formula & space group & functional & remark & result & lab value \\
\hline
corundum-type Ti2O3 & R-3c & PBE0 & - & Debye temp. 632 K & Debye temperature = 674 K (corundum, calorimetric) \\
Ag5ScLa4 & P4/mmm, #123 & r2SCAN meta-GGA & metallic, and in good metals electrons carry most of the heat & Debye temp. 172 K; κL,min 0.40 W/m-K & - \\
AlNaGe & P4/nmm, #129 & B3LYP & - & Debye temp. 297 K & - \\